First-principles data

compound; symmetry; theory; electron Fröhlich coupling constant α; E_b of the large electron polaron [meV]; m_p* (large electron polaron) [m0]; Fröhlich coupling constant for holes; large hole polaron binding energy [meV]
defect chalcopyrite HgGa2S4; I-4; r²SCAN; 0.84; 22.8; 0.246; 1.69; 46.4